Computed values

r2SCAN gives cubic LaPtSb [F-43m] a mass density of 9.47 g cm⁻³, a signed distance to the hull of all other phases (positive above) of 43 meV/atom and a cohesive energy of 5.35 eV per atom.

r²SCAN+rVV10 gives YSbSe4 [Pc] a mass density of 5.56 g cm⁻³, a signed distance to the hull of all other phases (positive above) of -5 meV/atom and a cohesive energy of 4.05 eV per atom.

r2SCAN gives Mg3Mn2N4 [Cm] a mass density of 4.21 g cm⁻³, a signed distance to the hull of all other phases (positive above) of 80 meV/atom, a cohesive energy of 4.17 eV per atom and a DOS(E_F) of 0.07 per eV per atom.

r2SCAN gives monoclinic Hg8Zn4Se6Te3S3 [Cm] a mass density of 7.055 g cm⁻³, an avg. NN distance r_NN of 2.542 Å, an a-axis lattice constant of 42.97 Å, a unit-cell parameter b of 4.270 Å, a lattice constant c of 7.334 Å and a ∠(a, c) of the conventional cell of 99.53 degrees.

r2SCAN gives tetragonal LiMnPt2 [P4/mmm] a mass density of 13.43 g cm⁻³, a cohesive energy of 4.68 eV per atom and a DOS(E_F) of 0.411 per eV per atom.

PBEsol gives cubic TaNb3Mn8Sn4 [Pm-3m] a mass density of 10.04 g cm⁻³, a signed distance to the hull of all other phases (positive above) of 102 meV/atom and a DOS(E_F) of 0.81 per eV per atom.

r²SCAN+rVV10 predicts that Ta0.94Ga0.06Ox glass (remark: a learned potential made the glass) has a ρ of 7.124 g cm⁻³, a Young's modulus (Y) of 86.644 GPa, an average coordination number of the cations of 5.444, an average bond length of 1.942 Å and an energy of formation of -2.968 eV per atom.

r²SCAN+rVV10 gives monoclinic La2MgPtSe5 [P2_1/c] a mass density of 6.48 g cm⁻³, a signed distance to the hull of all other phases (positive above) of 62 meV/atom and a cohesive energy of 4.98 eV per atom.

r2SCAN predicts that hexagonal YNbCo [P-62m] has a mass density of 7.01 g cm⁻³, a signed distance to the hull of all other phases (positive above) of 147 meV/atom, a cohesive energy of 5.03 eV per atom and a DOS(E_F) of 0.59 per eV per atom.

r2SCAN gives non-crystalline Co0.55B0.3P0.09Sc0.06 (remark: a learned potential made the glass) a ρ of 7.007 g cm⁻³ and an energy of formation of -0.215 eV per atom.

r2SCAN gives monoclinic Mo9Ge [P2_1/m] a mass density of 10.04 g cm⁻³, a signed distance to the hull of all other phases (positive above) of 50 meV/atom, a cohesive energy of 5.47 eV per atom and a DOS(E_F) of 0.45 per eV per atom.

r²SCAN+rVV10 predicts that trigonal Ba2CdBr6 [P-31m] has a mass density of 4.206 g cm⁻³, an avg. NN distance r_NN of 2.908 Å, an a-axis lattice constant of 7.905 Å, a lattice constant c of 6.321 Å and a Ba-site bond length averaged over the 6 nearest neighbours of 3.214 Å.

r2SCAN gives tetragonal Mn2TlAs2 [I4/mmm] a mass density of 6.93 g cm⁻³, a signed distance to the hull of all other phases (positive above) of 58 meV/atom, a cohesive energy of 3.16 eV per atom and a DOS(E_F) of 0.24 per eV per atom.

r2SCAN predicts that trigonal EuTiCr3As5 [P3m1] has a mass density of 6.49 g cm⁻³, a signed distance to the hull of all other phases (positive above) of 20 meV/atom, a cohesive energy of 3.88 eV per atom and a DOS(E_F) of 0.29 per eV per atom.

HSE06 gives tetragonal Cs2CdZnF6 [P4/mmm] (P4/mmm chemical order, 67% hetero-pairs) a mass density of 5.507 g cm⁻³ and an avg. NN distance r_NN of 2.313 Å.

r²SCAN+rVV10 predicts that triclinic C8H12BiCu2I5N4 [P-1] has a mass density of 3.55 g cm⁻³.

r²SCAN+rVV10 gives amorphous B52P22Al18Li8 oxide (remark: a learned potential made the glass) a ρ of 2.207 g cm⁻³, a Young's modulus (Y) of 42.522 GPa, an average coordination number of the cations of 3.561, an average bond length of 1.557 Å and an energy of formation of -2.604 eV per atom.

r²SCAN+rVV10 predicts that monoclinic Sr2SnS4 [P2_1/m] has a mass density of 3.76 g cm⁻³. As measured, Sr2SnS4 (orthorhombic) has a density of 3.66 g/cm³ (alternative orthorhombic cell, X-ray density).

r2SCAN predicts that triclinic CaAl2Si6O16 [P1] has a mass density of 2.60 g cm⁻³, a signed distance to the hull of all other phases (positive above) of 20 meV/atom and a cohesive energy of 6.41 eV per atom.

r²SCAN+rVV10 predicts that Sr2YNbO6 [Fm-3m] has a mass density of 5.22 g cm⁻³, a signed distance to the hull of all other phases (positive above) of 73 meV/atom and a cohesive energy of 6.59 eV per atom.

r²SCAN+rVV10 predicts that amorphous Ga38In37Sn25 oxide (remark: a learned potential made the glass) has a ρ of 6.194 g cm⁻³, a Young's modulus (Y) of 110.767 GPa, an average coordination number of the cations of 5.263, an average bond length of 2.040 Å and an energy of formation of -1.853 eV per atom.

r2SCAN predicts that amorphous W67B33 (remark: a learned potential made the glass) has a ρ of 16.4 g cm⁻³.

a learned potential predicts that Se0.51Ge0.29Si0.2 glass has a ρ of 3.908 g cm⁻³, a total atom concentration of 35.149 atoms/nm³ and a MCN of 2.977.

r2SCAN predicts that AgBi3S6 [P-1] has a mass density of 6.208 g cm⁻³, an avg. NN distance r_NN of 2.583 Å, an a-axis lattice constant of 4.220 Å, a unit-cell parameter b of 6.947 Å, a lattice constant c of 8.789 Å and a mean distance between the S site and its first-shell neighbors of 2.600 Å.

r²SCAN+rVV10 gives Hf0.36Nb0.29Y0.29Si0.06Ox glass (remark: a learned potential made the glass) a ρ of 6.52 g cm⁻³.

r²SCAN+U gives SrCaCrF7 [Pnma] a mass density of 3.64 g cm⁻³ and a signed distance to the hull of all other phases (positive above) of 1 meV/atom.

r2SCAN gives triclinic Zr6RuO [P-1] a mass density of 7.19 g cm⁻³, a signed distance to the hull of all other phases (positive above) of 56 meV/atom, a cohesive energy of 6.30 eV per atom and a DOS(E_F) of 0.47 per eV per atom.

r²SCAN+rVV10 gives In0.75Hf0.25Ox glass (remark: a learned potential made the glass) a ρ of 7.56 g cm⁻³.

r²SCAN+U predicts that monoclinic Ba2Fe2GeO7 [P2_1] has a mass density of 4.83 g cm⁻³ and a signed distance to the hull of all other phases (positive above) of 1 meV/atom.

r2SCAN gives rhombohedral SrLuMgZr2N5 [R3m] a mass density of 6.85 g cm⁻³, a signed distance to the hull of all other phases (positive above) of 36 meV/atom and a cohesive energy of 5.96 eV per atom.

r2SCAN gives monoclinic CaRuSb2Te6 [Pm] a mass density of 5.67 g cm⁻³, a signed distance to the hull of all other phases (positive above) of 197 meV/atom and a cohesive energy of 3.08 eV per atom.

r2SCAN predicts that trigonal W3MoAl2C2 [P3m1] has a mass density of 11.43 g cm⁻³, an avg. NN distance r_NN of 2.283 Å, an a-axis lattice constant of 2.991 Å, a lattice constant c of 13.61 Å and a W-site bond length averaged over the 3 nearest neighbours of 2.121 Å.